Simulation summary

MACE-MPA-0 (machine-learned potential) run on monoclinic Cd4Se3O (space group Cm, no. 8) finished: volume of the unit cell (Z = 2) = 417.5 Å³, volume per atom = 26.10 Å³
r²SCAN+rVV10 run on orthorhombic Ge2Te2S (space group Fdd2, no. 43) finished: volume of the unit cell (Z = 16) = 2528 Å³
r²SCAN run on orthorhombic PdNi5 (space group Pmmn, no. 59) finished: volume of the conventional unit cell (12 atoms) = 136.2 Å³, volume per atom = 11.35 Å³
rev-vdW-DF2 run on HfZrSe2Te2 (space group C2/m) finished: volume of the conventional unit cell (12 atoms) = 327.3 Å³, volume per atom = 27.27 Å³
GGA-PBEsol run on tetragonal calcium tungstate (space group I41/amd, no. 141) finished: unit-cell volume = 357.1 Å³, number of formula units Z = 4
HSEsol run on monoclinic Hf4CO (space group P2/m, no. 10) finished: conventional cell volume = 93.13 Å³, number of atoms in the cell = 6
r²SCAN run on orthorhombic beryllium diboride (space group Cmcm, no. 63) finished: unit cell volume (12 atoms) = 92.16 Å³, volume per atom = 7.680 Å³
r²SCAN run on orthorhombic YHF2 (space group Pnma, no. 62) finished: unit cell volume = 189.4 Å³, number of formula units Z = 4
GGA-PBEsol run on trigonal Al5GaN6 (space group P31m, no. 157) finished: unit cell volume (12 atoms) = 127.3 Å³
MACE-MPA-0 (machine-learned potential) run on cubic NaCs2AsCl6 (space group Fm-3m, no. 225) finished: cell volume V = 1221 Å³, number of formula units Z = 4, volume per atom = 30.53 Å³
GGA-PBE run on orthorhombic Dy2SmO4I (space group Cmcm, no. 63) finished: cell volume V (Z = 4) = 596.8 Å³, volume per atom = 18.65 Å³
r²SCAN run on NbIO6 (space group R-3) finished: unit cell volume (hexagonal axes, Z = 3) = 297.8 Å³
r²SCAN run on Nd2Si2O7 (space group P21/c) finished: volume of the conventional unit cell = 546.5 Å³, number of atoms in the cell = 44
GGA-PBEsol run on K2NaLiTeSe (space group I212121) finished: conventional cell volume = 699.5 Å³, number of atoms in the cell = 24
r²SCAN run on Zn23Be2S24 (space group Cm) finished: cell volume = 1871 Å³, number of formula units Z = 2, volume per atom = 19.09 Å³
r²SCAN run on tetragonal AlMo2Sb3 (space group P-4m2, no. 115) finished: conventional cell volume = 117.9 Å³, number of atoms in the cell = 6
DFT-LDA run on tetragonal Al3PAs2 (space group I-4m2, no. 119) finished: unit-cell volume = 258.2 Å³, number of formula units Z = 2
HSE run on rhombohedral Rh4Sb3AsSe4 (space group R3, no. 146) finished: unit cell volume (hexagonal axes, Z = 3) = 688.7 Å³
GGA-PBEsol run on W3Mo5N8 (space group P-3m1) finished: cell volume V = 158.0 Å³, number of formula units Z = 1, volume per atom = 9.877 Å³
r²SCAN+rVV10 run on Sr-åkermanite (strontium magnesium disilicate) finished: unit cell volume = 328.1 Å³, number of formula units Z = 2
r²SCAN+U run on orthorhombic PdCuCs2O4 (space group Amm2, no. 38) finished: cell volume (16 atoms) = 368.5 Å³, volume per atom = 23.03 Å³
MACE-MPA-0+D3(BJ) (machine-learned potential) run on wurtzite aluminum arsenide finished: unit cell volume = 91.60 Å³, number of formula units Z = 2, volume per atom = 22.90 Å³
r²SCAN run on tetragonal Mo3Si4 (space group I4/mmm, no. 139) finished: volume of the unit cell (Z = 2) = 191.5 Å³, volume per atom = 13.68 Å³
HSE run on monoclinic MoTi2C (space group C2/m, no. 12) finished: conventional cell volume (8 atoms) = 104.3 Å³
GGA-PBEsol run on orthorhombic magnesium tungstate (space group Cmcm, no. 63) finished: volume of the unit cell = 318.1 Å³, number of formula units Z = 4, volume per atom = 13.25 Å³
GGA-PBEsol run on orthorhombic Mo2WTa (space group Immm, no. 71) finished: unit-cell volume = 127.4 Å³, number of atoms in the cell = 8
WC run on cubic LiRbSeO4 (space group F-43m, no. 216) finished: volume of the unit cell = 545.8 Å³, number of formula units Z = 4
r²SCAN+rVV10 run on orthorhombic ZrCu2OI4 (space group Immm, no. 71) finished: volume of the unit cell (Z = 2) = 444.3 Å³, volume per atom = 27.77 Å³
r²SCAN+rVV10 run on rhombohedral BeK4Sb2 (space group R-3m, no. 166) finished: unit cell volume (hexagonal axes) = 833.9 Å³, number of formula units Z = 3
GGA-PBEsol run on monoclinic ordered Ag2Cd0.5Hg0.5SiSeTe3 (space group Cm, no. 8) (remark: doubtful: it relaxed to a cell whose proportions differ from the given one's by over 8%) finished: unit cell volume (32 atoms) = 930.0 Å³
r²SCAN run on cubic CoMn (space group Pm-3m, no. 221) finished: volume of the unit cell (Z = 1) = 22.94 Å³, volume per atom = 11.47 Å³
r²SCAN run on monoclinic GaIn2As2Sb (space group Cm, no. 8) finished: cell volume V = 342.6 Å³, number of formula units Z = 2